First-principles data

[r2SCAN+rVV10] MgCd5As2Cl6 (space group P-3m1): conduction-band density-of-states effective mass = 0.26 m0, N_C (300 K) = 3.4e+18 cm⁻³, energy separation to the next conduction band = 1.07 eV, hole eff. mass = 14 m0, m_dh* = 13 m0, effective density of states in the valence band at room temperature = 1.2e+21 cm⁻³
[r2SCAN+rVV10] orthorhombic CsKPdBr₄ (space group #47): conduction-band density-of-states effective mass = 1.6 m0, N_C (300 K) = 5e+19 cm⁻³, energy separation to the next conduction band = 3.91 eV, hole eff. mass = 4.7 m0, m_dh* = 4.7 m0, effective density of states in the valence band at room temperature = 2.6e+20 cm⁻³
[r²SCAN] nabimusaite (KCa₁₂Si₄O₁₈(SO₄)₂F): conduction-band density-of-states effective mass = 0.55 m0, N_C (300 K) = 1e+19 cm⁻³, energy separation to the next conduction band = 0.61 eV, hole eff. mass = 12 m0, m_dh* = 16 m0, effective density of states in the valence band at room temperature = 1.6e+21 cm⁻³
[r2SCAN+rVV10] triclinic C₁₀H₇F₂MnO₂ (space group #2): conduction-band density-of-states effective mass = 5.0 m0, N_C (300 K) = 2.8e+20 cm⁻³, energy separation to the next conduction band = 0.06 eV, hole eff. mass = 33 m0, m_dh* = 18 m0, effective density of states in the valence band at room temperature = 1.9e+21 cm⁻³